Ca2NF (R-3m) | SevenNet-0 (machine-learned potential) | volume of the unit cell (hexagonal axes) 191.2 Å³ | number of formula units Z 3
Ta3Ir (Pm-3n) | BEEF-vdW | conventional cell volume 138.4 Å³ | number of atoms in the cell 8
LuCr2Si2 (I4/mmm) | PET-OMat-S (machine-learned potential) | unit cell volume (10 atoms) 154.6 Å³ | volume per atom 15.46 Å³
ZrAuIn (F-43m) | WC | volume of the unit cell (12 atoms) 265.0 Å³
Ca5Cu2In (I4/mcm) | r²SCAN | conventional cell volume (32 atoms) 919.0 Å³ | volume per atom 28.72 Å³
ScIn3N4 (Cm) | PET-MAD-S 1.6 (machine-learned potential) | cell volume V 245.3 Å³ | number of formula units Z 2
Nb7Pt (I4/mmm) | r²SCAN | cell volume V (16 atoms) 280.8 Å³
ZrRhAl5 (P4/mmm) | rVV10 | cell volume V 120.8 Å³ | number of atoms in the cell 7